Simulation summary

## ScHf3N4 in Pm-3m, neutral N vacancy (next to 4 Hf and 2 Sc), 32-atom cell
hybrid DFT (HSE06) results
density of states within about 0.4 eV of the Fermi level: 0.260 states/eV per atom